First-principles data

Sr$_2$SbAsO$_6$ (C2/m) / HSE06 (remark: doubtful: the cell and its end members may not have kept one structure) / energy of mixing from SrSbO3 and SrAsO3 in the C2/m structure: -5.753 meV/atom